Simulation summary

r2SCAN predicts that La4IrPtAu2 in P2/m has a C11 of 102 GPa, a C12 of 47.6 GPa, a C13 of 53.7 GPa, a C22 of 103 GPa, a C23 of 54.0 GPa and a C33 of 88.0 GPa.

r2SCAN+rVV10 gives Rb₂KLaCl₆ in P2₁/c, no. 14 an atomic volume of 33.5 Å³ per atom.